{"compound": "MgAlSi", "space_group": "Pnma", "method": "r²SCAN", "energy above hull [meV/atom]": 77, "cohesive energy [eV/atom]": 3.35, "states at Fermi level [per eV per atom]": 0.24, "unenhanced Sommerfeld coefficient [mJ/(mol K²)]": 1.71, "density [g/cm³]": 2.51}
{"compound": "SrHfRh", "space_group": "P4/nmm", "method": "r²SCAN", "energy above hull [meV/atom]": 123, "cohesive energy [eV/atom]": 5.04, "states at Fermi level [per eV per atom]": 0.87, "unenhanced Sommerfeld coefficient [mJ/(mol K²)]": 6.18, "density [g/cm³]": 7.42, "formation energy with spin-orbit coupling [eV/atom]": -0.510}
{"compound": "Al5 Ca2 Zn3", "space_group": "Ibam", "method": "r²SCAN", "energy above hull [meV/atom]": 18, "cohesive energy [eV/atom]": 2.96, "states at Fermi level [per eV per atom]": 0.30, "unenhanced Sommerfeld coefficient [mJ/(mol K²)]": 7.1, "density [g/cm³]": 3.51}
{"compound": "Ga3 Pd1 Sr4", "space_group": "Pmm2", "method": "r²SCAN", "energy above hull [meV/atom]": 21, "cohesive energy [eV/atom]": 3.00, "states at Fermi level [per eV per atom]": 0.61, "unenhanced Sommerfeld coefficient [mJ/(mol K²)]": 11.44, "density [g/cm³]": 4.56}
{"compound": "Au1 Ca2 Pd1", "space_group": "P4/mmm", "method": "r²SCAN", "energy above hull [meV/atom]": 35, "cohesive energy [eV/atom]": 3.67, "states at Fermi level [per eV per atom]": 0.42, "unenhanced Sommerfeld coefficient [mJ/(mol K²)]": 4.00, "density [g/cm³]": 7.07, "formation energy with spin-orbit coupling [eV/atom]": -0.748}
{"compound": "Y2Ir", "space_group": "Pnma", "method": "r²SCAN", "energy above hull [meV/atom]": 27, "cohesive energy [eV/atom]": 5.86, "states at Fermi level [per eV per atom]": 1.00, "unenhanced Sommerfeld coefficient [mJ/(mol K²)]": 7.05, "density [g/cm³]": 8.37, "formation energy with spin-orbit coupling [eV/atom]": -0.730}
{"compound": "Y1 Zn2 Zr1", "space_group": "P4/mmm", "method": "r²SCAN", "energy above hull [meV/atom]": 31, "cohesive energy [eV/atom]": 3.51, "states at Fermi level [per eV per atom]": 0.66, "unenhanced Sommerfeld coefficient [mJ/(mol K²)]": 6.20, "density [g/cm³]": 6.35}
{"compound": "Al4 Zn5", "space_group": "I4/mmm", "method": "r²SCAN", "energy above hull [meV/atom]": 47, "cohesive energy [eV/atom]": 2.37, "states at Fermi level [per eV per atom]": 0.27, "unenhanced Sommerfeld coefficient [mJ/(mol K²)]": 5.76, "density [g/cm³]": 5.26}
{"compound": "Y8Sn3Te4Se", "space_group": "R-3m", "method": "r²SCAN+rVV10", "energy above hull [meV/atom]": 7, "cohesive energy [eV/atom]": 5.06, "states at Fermi level [per eV per atom]": 0.25, "unenhanced Sommerfeld coefficient [mJ/(mol K²)]": 9.6, "density [g/cm³]": 5.94, "formation energy with spin-orbit coupling [eV/atom]": -1.438}
{"compound": "Ti2TaS6", "space_group": "C2/m", "method": "r²SCAN+rVV10", "energy above hull [meV/atom]": 10, "cohesive energy [eV/atom]": 5.48, "states at Fermi level [per eV per atom]": 0.36, "unenhanced Sommerfeld coefficient [mJ/(mol K²)]": 7.56, "density [g/cm³]": 4.36, "formation energy with spin-orbit coupling [eV/atom]": -1.409}
{"compound": "MgRhCuZn", "space_group": "Pmmm", "method": "r²SCAN", "energy above hull [meV/atom]": 4, "cohesive energy [eV/atom]": 3.48, "states at Fermi level [per eV per atom]": 0.25, "unenhanced Sommerfeld coefficient [mJ/(mol K²)]": 2.32, "density [g/cm³]": 7.77}
{"compound": "LaCu3Zn2", "space_group": "Cmcm", "method": "r²SCAN", "energy above hull [meV/atom]": 14, "cohesive energy [eV/atom]": 3.33, "states at Fermi level [per eV per atom]": 0.37, "unenhanced Sommerfeld coefficient [mJ/(mol K²)]": 5.28, "density [g/cm³]": 7.57}
{"compound": "Ba4Rh2AuZn", "space_group": "P-6m2", "method": "r²SCAN+rVV10", "energy above hull [meV/atom]": 67, "cohesive energy [eV/atom]": 3.60, "states at Fermi level [per eV per atom]": 0.78, "unenhanced Sommerfeld coefficient [mJ/(mol K²)]": 14.72, "density [g/cm³]": 5.67, "formation energy with spin-orbit coupling [eV/atom]": -0.349}
{"compound": "Bi2 Cd1 Sr1", "space_group": "I4/mmm", "method": "r²SCAN+rVV10", "energy above hull [meV/atom]": 0.0, "cohesive energy [eV/atom]": 2.69, "states at Fermi level [per eV per atom]": 0.19, "unenhanced Sommerfeld coefficient [mJ/(mol K²)]": 1.84, "density [g/cm³]": 8.29, "formation energy with spin-orbit coupling [eV/atom]": -0.585, "measured": "density = 8.35 g/cm³ (SrZnBi2 type, single crystal, X-ray density, X-ray diffraction)"}
{"compound": "Tb8CrTe13Cl", "space_group": "Cmc21", "method": "r²SCAN+rVV10", "energy above hull [meV/atom]": 0.0, "states at Fermi level [per eV per atom]": 0.04, "unenhanced Sommerfeld coefficient [mJ/(mol K²)]": 2.1, "density [g/cm³]": 7.68, "net moment without 4f moments [μB per formula unit]": 2.99}
{"compound": "La6 Sb5 Se1", "space_group": "C2/m", "method": "r²SCAN+rVV10", "energy above hull [meV/atom]": 0.0, "cohesive energy [eV/atom]": 5.16, "states at Fermi level [per eV per atom]": 0.23, "unenhanced Sommerfeld coefficient [mJ/(mol K²)]": 6.6, "density [g/cm³]": 6.25, "formation energy with spin-orbit coupling [eV/atom]": -1.664}
{"compound": "C1 Ti3 Zn1", "space_group": "C2/m", "method": "r²SCAN", "energy above hull [meV/atom]": 42, "cohesive energy [eV/atom]": 5.16, "states at Fermi level [per eV per atom]": 0.52, "unenhanced Sommerfeld coefficient [mJ/(mol K²)]": 6.15, "density [g/cm³]": 5.22}
{"compound": "Mn5 S8 Zn1", "space_group": "F-43m", "method": "r²SCAN", "energy above hull [meV/atom]": 34, "cohesive energy [eV/atom]": 3.87, "states at Fermi level [per eV per atom]": 0.46, "unenhanced Sommerfeld coefficient [mJ/(mol K²)]": 15.1, "density [g/cm³]": 3.81}
{"compound": "Ga2 Sc8 Sn1", "space_group": "C2/m", "method": "r²SCAN", "energy above hull [meV/atom]": 61, "cohesive energy [eV/atom]": 4.16, "states at Fermi level [per eV per atom]": 0.86, "unenhanced Sommerfeld coefficient [mJ/(mol K²)]": 22.3, "density [g/cm³]": 4.26, "formation energy with spin-orbit coupling [eV/atom]": -0.420}
{"compound": "Mn5 S8", "space_group": "F-43m", "method": "r²SCAN", "energy above hull [meV/atom]": 34, "cohesive energy [eV/atom]": 3.91, "states at Fermi level [per eV per atom]": 0.30, "unenhanced Sommerfeld coefficient [mJ/(mol K²)]": 9.1, "density [g/cm³]": 3.59}
{"compound": "Co1 La3 Pd1", "space_group": "P21/c", "method": "r²SCAN", "energy above hull [meV/atom]": 74, "cohesive energy [eV/atom]": 4.43, "states at Fermi level [per eV per atom]": 0.80, "unenhanced Sommerfeld coefficient [mJ/(mol K²)]": 9.40, "density [g/cm³]": 7.32}
{"compound": "Br8 In1 Mn1 Pb2", "space_group": "P2/m", "method": "r²SCAN+U+rVV10", "energy above hull [meV/atom]": 96, "states at Fermi level [per eV per atom]": 0.15, "unenhanced Sommerfeld coefficient [mJ/(mol K²)]": 4.3, "density [g/cm³]": 5.24, "formation energy with spin-orbit coupling [eV/atom]": -0.931}
{"compound": "Sc12Mg3Hf", "space_group": "P4/mmm", "method": "r²SCAN", "energy above hull [meV/atom]": 63, "cohesive energy [eV/atom]": 3.69, "states at Fermi level [per eV per atom]": 0.94, "unenhanced Sommerfeld coefficient [mJ/(mol K²)]": 35.5, "density [g/cm³]": 3.37, "formation energy with spin-orbit coupling [eV/atom]": 0.046}
{"compound": "S1 Sn1 Y1", "space_group": "P4/nmm", "method": "r²SCAN", "energy above hull [meV/atom]": 79, "cohesive energy [eV/atom]": 4.92, "states at Fermi level [per eV per atom]": 0.36, "unenhanced Sommerfeld coefficient [mJ/(mol K²)]": 2.55, "density [g/cm³]": 5.57, "formation energy with spin-orbit coupling [eV/atom]": -1.477}